DFT results

Ca4Ir8P7 in P21/m; r2SCAN; nearest-neighbour Ir–P distance 2.27 Å; nearest-neighbour Ca–P distance 2.73 Å
Cu3Sc2(SeO3)6 in P21/c; r2SCAN; nearest-neighbour Se–O distance 1.67 Å; nearest-neighbour Cu–O distance 1.91 Å; nearest-neighbour Sc–O distance 2.05 Å
ordered AgMg0.5Hg0.5Cl3 in R3; r2SCAN; nearest-neighbour Mg–Cl distance 2.49 Å; nearest-neighbour Ag–Cl distance 2.62 Å; nearest-neighbour Hg–Cl distance 2.63 Å
Ba2MgBi2 in Ibam; r²SCAN+rVV10; nearest-neighbour Mg–Bi distance 2.94 Å; nearest-neighbour Ba–Bi distance 3.57 Å
Ba3TbInS6 in R-3c; r²SCAN+rVV10; nearest-neighbour In–S distance 2.63 Å; nearest-neighbour Tb–S distance 2.77 Å; nearest-neighbour Ba–S distance 3.16 Å
Sc2MgPt4In in P4/mmm; r2SCAN; nearest-neighbour Mg–Pt distance 2.79 Å; nearest-neighbour Sc–Pt distance 2.79 Å; nearest-neighbour Pt–In distance 2.84 Å
TiPd3Pt4 in I4/mmm; r2SCAN; nearest-neighbour Pd–Pt distance 2.72 Å; nearest-neighbour Ti–Pt distance 2.72 Å; shortest Pd–Pd distance 2.77 Å
ZrCuGe in I4/mmm; r2SCAN; nearest-neighbour Cu–Ge distance 2.55 Å; nearest-neighbour Zr–Ge distance 2.75 Å
YMg2Ir in Cmcm; r2SCAN; nearest-neighbour Mg–Ir distance 2.74 Å; nearest-neighbour Y–Ir distance 2.88 Å
Sc2Ta4In3C3 in C2/c; r2SCAN; nearest-neighbour Ta–C distance 2.15 Å; nearest-neighbour Sc–C distance 2.29 Å; nearest-neighbour Sc–In distance 3.03 Å
Na4Fe2O5 in P21/c; r²SCAN+U; nearest-neighbour Fe–O distance 1.83 Å; nearest-neighbour Na–O distance 2.24 Å
protoenstatite (MgSiO3); r2SCAN; nearest-neighbour Si–O distance 1.59 Å; nearest-neighbour Mg–O distance 2.01 Å
YSc5Ni2 in Cmcm; r2SCAN; nearest-neighbour Sc–Ni distance 2.47 Å; nearest-neighbour Y–Ni distance 3.08 Å
Ti2C in Pbcn; r2SCAN; nearest-neighbour Ti–C distance 2.12 Å
LaAlS3 in Pna21; r2SCAN; nearest-neighbour Al–S distance 2.18 Å; nearest-neighbour La–S distance 2.82 Å
CsNp2O7 in P2/m; r2SCAN; nearest-neighbour Np–O distance 1.80 Å; nearest-neighbour Cs–O distance 3.15 Å
Ni3PdAl4 in P4/mmm; r2SCAN; nearest-neighbour Ni–Al distance 2.49 Å; nearest-neighbour Pd–Al distance 2.56 Å
Fe2CoAl in Immm; r2SCAN; nearest-neighbour Fe–Co distance 2.42 Å; nearest-neighbour Co–Al distance 2.47 Å
CuSb2 in P-3m1; r²SCAN+rVV10; nearest-neighbour Cu–Sb distance 2.62 Å
ZrPd2Cu in Pmmn; r2SCAN; nearest-neighbour Pd–Cu distance 2.73 Å; nearest-neighbour Zr–Pd distance 2.73 Å
RbGaSn2F8 in P-1; r²SCAN+rVV10; nearest-neighbour Ga–F distance 1.88 Å; nearest-neighbour Sn–F distance 2.18 Å; nearest-neighbour Rb–F distance 2.84 Å
C12H13N3O3 in P-1; r²SCAN+rVV10; nearest-neighbour H–O distance 0.98 Å; nearest-neighbour H–N distance 1.04 Å; nearest-neighbour C–H distance 1.08 Å; nearest-neighbour C–O distance 1.26 Å; nearest-neighbour C–N distance 1.33 Å; shortest C–C distance 1.35 Å
Cs2NaSbS4 in Fddd; r²SCAN+rVV10; nearest-neighbour Sb–S distance 2.35 Å; nearest-neighbour Na–S distance 2.68 Å; nearest-neighbour Cs–S distance 3.62 Å
Li5CuS3 in C2/c; r2SCAN; nearest-neighbour Cu–S distance 2.38 Å; nearest-neighbour Li–S distance 2.41 Å
Cu2ZrSe3 in P21/m; r²SCAN+rVV10; nearest-neighbour Cu–Se distance 2.45 Å; nearest-neighbour Zr–Se distance 2.52 Å
Ti5NbPd4 in P4/mmm; r2SCAN; nearest-neighbour Ti–Pd distance 2.71 Å; nearest-neighbour Ti–Nb distance 2.79 Å
SrPb5Se6 in C2/m; r²SCAN+rVV10; nearest-neighbour Pb–Se distance 3.07 Å; nearest-neighbour Sr–Se distance 3.09 Å
Hf2CAs in R3m; r2SCAN; nearest-neighbour Hf–C distance 2.30 Å; nearest-neighbour Hf–As distance 2.72 Å
LiSrVF6 in P-31c; r²SCAN+U; nearest-neighbour V–F distance 1.94 Å; nearest-neighbour Li–F distance 2.03 Å; nearest-neighbour Sr–F distance 2.43 Å
Y3NbO7 in P-1; r2SCAN; nearest-neighbour Nb–O distance 1.96 Å; nearest-neighbour Y–O distance 2.18 Å
BaP3 in C2/m; r2SCAN; shortest P–P distance 2.20 Å; nearest-neighbour Ba–P distance 3.19 Å
MgZrV2O6 in P1; r²SCAN+U; nearest-neighbour V–O distance 1.94 Å; nearest-neighbour Zr–O distance 2.03 Å; nearest-neighbour Mg–O distance 2.04 Å